{"formula": "thenardite-type cadmium orthosilicate", "xc": "DD-RSH-CAM with spin-orbit coupling", "calculated difference between the lowest direct and fundamental band gaps (E_dir − Eg) in DD-RSH-CAM [eV]": 0.10}
{"formula": "neodymium(III) nitride", "sg": "Fm-3m", "case": "(2 1 0) face, terminated by NdN over NdN, from the bulk band edges", "xc": "hybrid DFT (HSE06)", "remark": "4f levels left out", "surface ionisation energy [eV]": 3.42}
{"formula": "FeRh2Zn", "sg": "P4/mmm", "xc": "DFT (r2SCAN)", "optical absorption per unit volume of a small spherical particle in water between 400 and 700 nm [μm²/μm³]": 10, "optical absorption per unit volume of a small spherical particle in water between 700 and 1350 nm [μm²/μm³]": 4.4}
{"formula": "cesium tetrafluoromanganate(II)", "sg": "I4/mmm", "case": "absolute temperature 300 K", "xc": "r2SCAN+U", "frequency at 50% cumulative lattice thermal conductivity [cm^-1]": 35, "frequency at 90% cumulative lattice thermal conductivity [cm^-1]": 205}
{"formula": "indium monophosphide", "sg": "I4/m", "xc": "DFT-PBEsol", "softest optical mode frequency at q = 0 (negative if unstable) [cm^-1]": 41.15}
{"formula": "Sr3Ca4Au4", "sg": "Immm", "xc": "DFT (r2SCAN)", "EFG Vzz (Ca) [×10²¹ V/m²]": 0.65, "asymmetry parameter η of the Ca EFG tensor": 0.41, "Ca quadrupolar coupling constant CQ (absolute value) [MHz]": 0.641, "highest ν_NQR(Ca) [MHz]": 0.135}
{"formula": "InNbO3", "sg": "R-3", "xc": "DFT (r2SCAN)", "formation enthalpy [eV atom⁻¹]": -2.29}
{"formula": "Sm(OH)2Cl", "sg": "Pnma", "xc": "DFT (r2SCAN)", "remark": "4f levels left out", "band-gap shift per unit pressure [meV/GPa]": 39.0, "calculated slope of Eg versus the natural logarithm of volume [eV]": -1.82, "calculated volume deformation potential of the minimum direct band gap [eV]": -1.82, "B [GPa]": 46.7}
{"formula": "La2ScSbO7", "sg": "Imma", "xc": "DFT (r2SCAN)", "electron effective mass along c [m_e]": 0.57, "electron effective mass along b [m_e]": 0.67, "electron mass parallel to the a-axis [m_e]": 0.69}
{"formula": "monolayer SnSe on Sc(10-10)", "xc": "r2SCAN+rVV10", "remark": "the sheet didn't stay whole", "work of adhesion W_adh for rigid separation [J m-2]": 4.21, "contact work function [eV]": 3.67, "shift of the vacuum level caused by the 2D overlayer [eV]": 0.808}
{"formula": "RuW18S35", "sg": "P3m1", "xc": "vdW-DF3-opt2", "formation enthalpy [eV atom⁻¹]": -0.81}
{"formula": "Sb3Te2Se2", "sg": "C2/m", "xc": "r2SCAN+rVV10", "interband ε2 at 3 eV": 19, "interband ε2 at 5 eV": 3.0}
{"formula": "CuAsSe", "sg": "P-3m1", "xc": "DFT (r2SCAN)", "Drude plasma frequency [eV]": 3.16, "root-mean-square Fermi velocity [×10⁵ m/s]": 5.41, "product of electrical resistivity ρ and carrier mean free path λ [×10⁻¹⁶ Ω m²]": 27.7, "smallest principal plasma frequency [eV]": 3.02, "maximum Drude plasma frequency [eV]": 3.23, "electrical resistivity times electron mean free path (ρ·λ) for transport along the best axis [×10⁻¹⁶ Ω m²]": 26.4}
{"formula": "rutile TiO2", "sg": "P42/mnm", "case": "Al on Ti's site next to a vacancy of O", "xc": "hybrid DFT (HSE06)", "remark": "sensitive to the host's soft mode; shallow levels aren't counted", "highest thermodynamically stable charge state [e]": 2, "minimum stable defect charge q [e]": 0}
{"formula": "BiScIn2O6", "sg": "R3", "xc": "hybrid DFT (HSE06)", "ε∞": 4.74, "refractive index": 2.18, "birefringence δ": 0.064, "below-gap reflectance": 0.137, "electronic polarizability αe [Å³ per formula unit]": 17.6}
{"formula": "B2 caesium fluoride", "xc": "r2SCAN shifted to the HSE06 gap", "lowest photon energy with direct absorption coefficient α_dir ≥ 10 μm⁻¹ [eV]": 8.45, "coefficient of direct absorption for 589 nm light [per μm]": 0.00, "ideal solar conversion efficiency of a 0.5 micron thick PV cell without phonon-assisted absorption [%]": 0.0}
{"formula": "Rb2Ni(H2P2O7)2·2H2O", "sg": "P-1", "case": "absolute temperature 300 K", "xc": "r2SCAN+U", "volumetric heat capacity at constant volume [MJ/(m³ K)]": 1.94}
{"formula": "CaBeSbH", "sg": "P3m1", "xc": "DFT (r2SCAN)", "directionally averaged hole effective mass (harmonic mean) [m_e]": 0.331}
{"formula": "Ba3Pt3Zn2", "sg": "Cmcm", "xc": "DFT (r2SCAN)", "average volume per atom [Å³ per atom]": 27.2}
{"formula": "Ca2PBr", "sg": "R-3m", "xc": "r2SCAN+rVV10", "bulk modulus K [GPa]": 40}
{"formula": "GeAsSeS glass (atomic ratio Ge:As:Se:S = 31:22:21:26)", "xc": "r2SCAN+rVV10", "remark": "a learned potential made the glass", "harmonic specific heat at 100 K [kJ/(kg K)]": 0.238, "harmonic specific heat at 150 K [kJ/(kg K)]": 0.298, "harmonic specific heat at 200 K [kJ/(kg K)]": 0.331, "harmonic specific heat at 250 K [kJ/(kg K)]": 0.349, "harmonic specific heat at 300 K [kJ/(kg K)]": 0.361, "harmonic specific heat at 400 K [kJ/(kg K)]": 0.373}
{"formula": "CoCu2In2", "sg": "P3m1", "xc": "BLYP", "remark": "doubtful", "highest spin magnetic moment among all atomic sites [μ_B]": 0.871}
{"formula": "Cu2WS4/GaSe bilayer", "xc": "r2SCAN+rVV10 with HSE06 band edges", "remark": "this method failed a lab check: barrier for holes", "valence band offset of GaSe with respect to Cu2WS4 [eV]": 0.004}
{"formula": "ScMg2Co", "sg": "P4mm", "xc": "DFT (r2SCAN)", "interband ε2 at 0.5 eV": 51, "interband ε2 at 0.75 eV": 46, "interband ε2 at 1 eV": 37, "interband ε2 at 1.25 eV": 26, "interband ε2 at 1.5 eV": 20, "interband ε2 at 2 eV": 16}
{"formula": "Nb12Sn3Sb", "sg": "Fm-3", "xc": "DFT (r2SCAN)", "net magnetization [μB per atom]": 0.04}
{"formula": "TlAuBr2Cl2", "sg": "C2/c", "xc": "r2SCAN+rVV10", "m*h,b [m_e]": 1.9, "m* of holes at 19° from the c-axis [m_e]": 3.8, "effective hole mass along a direction tilted 19° from the normal to the b–c plane [m_e]": 6.8}
{"formula": "Hf4Se5Te3", "sg": "P3m1", "xc": "HSE06+D3(BJ)", "remark": "doubtful: the average over energy may be far from the value at the Fermi level itself, and can even change the other way", "density of states within about 0.4 eV of the Fermi energy [states/eV per atom]": 0.101}
{"formula": "silver antimony disulfide", "sg": "Pnma", "case": "absolute temperature 300 K", "xc": "r2SCAN+rVV10", "cutoff frequency for 50% of the phonon heat transport in 100 nm grains [cm^-1]": 33, "cutoff frequency for 90% of the phonon heat transport in 100 nm grains [cm^-1]": 163}
{"formula": "TiTa3N4", "sg": "P-6m2", "xc": "DFT-PBEsol", "formation enthalpy [eV atom⁻¹]": -1.39}
{"formula": "alpha-AgVO3", "sg": "C2/c", "xc": "DFT (r2SCAN)", "density ρ [g/cm3]": 4.76, "E_compound − E_competing phases [meV per atom]": 6, "crystal binding energy relative to isolated atoms [eV atom⁻¹]": 5.05, "expt.": "AgVO3 (orthorhombic): density = 5200 kg/m³, or 5.2 g/cm³"}
{"formula": "Zr3FeZn2", "sg": "P4/mmm", "xc": "DFT (r2SCAN)", "calculated Eg [eV]": 0.00}
{"formula": "SrCa2", "sg": "I4/mmm", "xc": "DFT (r2SCAN)", "optical absorption per unit volume of a small spherical particle in water between 400 and 700 nm [μm²/μm³]": 85, "optical absorption per unit volume of a small spherical particle in water between 700 and 1350 nm [μm²/μm³]": 6.3}